DFT-r2SCAN gives Pt7OsRu8VSc15 (Cm) an E-modulus of 187 GPa.